DFT results

tetragonal SrRuPdGe2 (I-4m2) was studied in r²SCAN (remark: metallic, and in good metals electrons carry most of the heat), where its electronic heat conductivity λ_e at room temperature by the Wiedemann–Franz–Lorenz law equals 40 W/(m·K), its K/G equals 1.53, its longitudinal acoustic velocity equals 4.64 km/s, its transverse sound velocity equals 2.74 km/s, its v_m equals 3.04 km/s, its Debye temperature θ_D equals 336 K and its κ_ph,min equals 0.78 W/(m·K).
Ag6ZnAl (P-6m2) was studied in r²SCAN (remark: metallic, and in good metals electrons carry most of the heat), where its electronic heat conductivity λ_e at room temperature by the Wiedemann–Franz–Lorenz law equals 100 W/(m·K), its K/G equals 4.31, its longitudinal acoustic velocity equals 3.89 km/s, its transverse sound velocity equals 1.64 km/s, its v_m equals 1.85 km/s, its Debye temperature θ_D equals 217 K and its κ_ph,min equals 0.61 W/(m·K).